compound	symmetry	case	theory	remark	result
ScSiSe3	R-3	interstitial H	DD-RSH-CAM	-	(-/+) defect level above the top of the valence band 1.56 eV; (-/+) defect level below the bottom of the conduction band 0.81 eV
Pt$_2$AuHg$_3$	No. 123	pressure: 3 GPa	r2SCAN meta-GGA	-	softest optical mode frequency at q = 0 (negative if unstable) 26.14 1/cm
monoclinic HfO2	P21/c	Sn on Hf's site next to a vacancy of Hf	r2SCAN meta-GGA	the host may rearrange around Sn_Hf–v_Hf(-1); the host may rearrange around Sn_Hf–v_Hf(-2); Sn_Hf–v_Hf can rearrange into a lower defect	(2-/-) defect level above the top of the valence band 1.22 eV
BaZnF5	Immm	-	r2SCAN meta-GGA	-	heat of formation -2.8 eV per atom
Ir2SnGe	Pmmn	-	r2SCAN meta-GGA	-	EFG V$_{zz}$ (Sn) 8.62 ×10²¹ V/m²; Sn quadrupolar asymmetry parameter η$_Q$ 0.97; EFG V$_{zz}$ (Ge) 5.78 ×10²¹ V/m²; Ge quadrupolar asymmetry parameter η$_Q$ 0.48; Ge NQCC (absolute value) 27.4 MHz; Ge NQR frequency ν$_{NQR}$ (highest line) 4.48 MHz
BaPdCdGa	R3m	-	r2SCAN meta-GGA	-	softest optical mode frequency at q = 0 (negative if unstable) 62.35 1/cm
La$_2$Lu$_2$Ge$_2$O	No. 139	-	r2SCAN meta-GGA	-	atomic volume 23 Å³/atom
CuSe$_2$Cl	No. 14	-	r2SCAN+rVV10	-	energy above the convex hull 0.0 meV per atom; cohesion energy 3.09 eV per atom; mass density 4.58 g/cm3